Computed values

According to PBEsol, La2Zr2O7 in Fd-3m has a unit-cell volume of 1238 Å³ and a number of formula units Z of 8.

According to PBE, Be2SiO4 in #122 has a unit cell volume of 233.0 Å³ and a number of formula units Z of 4.

At the r2SCAN+rVV10 level, UK2GeS4 in #10 shows a unit-cell volume (8 atoms) of 203.0 Å³.

According to r2SCAN+rVV10, Mg4KAs2P in #166 has a conventional cell volume (hexagonal axes) of 579.8 Å³ and a number of atoms in the cell of 24.

At the r²SCAN level, ZnHgAl in P4/nmm shows a volume of the conventional unit cell of 111.8 Å³ and a number of atoms in the cell of 6.

According to r²SCAN, Ga4Ta2Sc in #139 has a volume of the unit cell of 239.4 Å³, a number of atoms in the cell of 14 and a volume per atom of 17.10 Å³.

According to r²SCAN, PbPd2Dy2 in #127 has a cell volume (10 atoms) of 222.1 Å³.

According to HSE06, InGeGaTe3 in #42 has a unit cell volume (Z = 4) of 670.8 Å³.

At the PBEsol level, LuYO3 in #156 shows a unit cell volume of 63.56 Å³ and a number of atoms in the cell of 5.

At the r²SCAN level, Sc4RhPt2Ag in R-3m shows a unit cell volume (hexagonal axes, Z = 3) of 428.9 Å³.

According to r2SCAN+rVV10, CuLu2LiSe4 in #6 has a conventional cell volume (8 atoms) of 182.4 Å³.

According to HSE06, PtMnO3 in #148 has a volume of the conventional unit cell (hexagonal axes) of 341.4 Å³, a number of formula units Z of 6 and a volume per atom of 11.38 Å³.

According to optB88-vdW, SrTi2C2 in I4/mmm has a unit cell volume (Z = 2) of 165.8 Å³.

According to r²SCAN, BiAgF4 in #166 has a unit cell volume (hexagonal axes) of 279.9 Å³ and a number of atoms in the cell of 18.

According to r²SCAN, VFe2Rh3 in Cmmm has a unit-cell volume of 321.6 Å³ and a number of formula units Z of 4.

At the SevenNet-l3i5 (machine-learned potential) level, SnZn2O4 in #55 shows a conventional cell volume of 169.6 Å³ and a number of formula units Z of 2.

At the r²SCAN level, Ga2Rh4VMg in #123 shows a conventional cell volume of 110.0 Å³ and a number of atoms in the cell of 8.

At the r²SCAN level, CoFeZr4 in #97 shows a cell volume (Z = 2) of 222.0 Å³.

According to HSE06, SiS2 in #82 has a conventional cell volume of 1339 Å³ and a number of atoms in the cell of 48.

According to LDA, Hf2O in #164 has a unit cell volume of 43.17 Å³ and a number of atoms in the cell of 3.

At the r2SCAN+U level, CrOHCl2 in #15 shows a unit cell volume (40 atoms) of 678.8 Å³.

At the r²SCAN level, La2Fe in C2/m shows a volume of the unit cell of 358.3 Å³ and a number of formula units Z of 4.

At the HSE06 level, Fr2MoAgBr6 in Fm-3m shows a unit cell volume of 1350 Å³ and a number of formula units Z of 4.

At the HSE06 level, SnMo2N in #160 shows a unit cell volume (hexagonal axes) of 174.6 Å³ and a number of formula units Z of 3.